[GGA-PBE] Ge5C3 (space group P3m1): unit cell volume (8 atoms) = 118.1 Å³